According to r²SCAN, Rh4Sb (I4/m, #87) has a worst-axis ρ0λ of 12.1 ×10⁻¹⁶ Ω m².
At the GGA-PBEsol level, Cu2Ga2SeTe3 (Fmm2, #42) (remark: doubtful: it relaxed to a cell whose proportions differ from the given one's by over 8%) shows an E − E(C2 ordering) of 7.169 meV atom⁻¹.
According to r2SCAN with HSE06 band edges, the a-HfO2–Co3Ni interface (remark: a learned potential made the glass; doubtful) has a Schottky barrier Φp of 3.56 eV.
At the HSE level, MnAsSe4 (C2/m, #12) shows a calculated bandgap energy of 0.00 eV.
According to r²SCAN, Cd4Ta3SbO14 (R-3m) has a G of 95 GPa and a Young's modulus E of 242 GPa.
According to r2SCAN with HSE06 band edges, an Al-on-Si substitution (AlSi) in thortveitite-type indium disilicate (remark: further charges may be stable) has a charge-state transition level (−1/0) referenced to the VBM of 1.40 eV and a charge-state transition level (−1/0) under the CBM of 3.31 eV.
According to r²SCAN, Hf3PdAl3Ge2 (P-62m) has an electric field gradient Vzz at Hf of 4.83 ×10²¹ V/m², a hafnium electric field gradient (EFG) asymmetry parameter of 0.78, an unsigned quadrupole coupling constant (QCC) of Hf of 394 MHz, a highest Hf NQR frequency of 78.9 MHz, an electric field gradient Vzz at Pd of -2.98 ×10²¹ V/m² and a palladium electric field gradient (EFG) asymmetry parameter of 0.00.
At the rev-vdW-DF2 level, Ge3S4Te2 (P3m1, #156) shows a V/N of 22.3 Å³ per atom.